First-principles data

r²SCAN+rVV10 run on Gd2Rb2TeS3 (space group P3m1, #156) finished: formation energy from the elements = -1.99 eV/atom
r2SCAN run on Cu8Y6P8O3 (space group C222, #21) finished: N(EF) = 0.17 per eV per atom
PBEsol run on HfGeO4 (space group I41/a), Ir substituting for Hf, 1 in 10 (remark: doubtful: two programs disagree under PBEsol) finished: ΔE_sub = 11.27 eV
PBEsol run on RhKF6 (space group R-3, #148) finished: average volume per atom = 14.8 A^3/atom